Calculated properties

According to DFT (r2SCAN), Al3Zn4CuY2 in No. 115 has an atomic volume of 17.9 A^3/atom.
According to DFT (r2SCAN), a (0001) slab of Al2PbS3 in No. 164 has a work function Φ of 6.20 eV.